Crystal  Symmetry  Functional  Field gradient Vzz (N) [×10²¹ V/m²]  Field gradient's asymmetry (N)  Quadrupole coupling size (N) [MHz]  Highest NQR line (N) [MHz]
C32H36N2  P-1  r²SCAN+rVV10  -11.6  0.02  5.74  4.34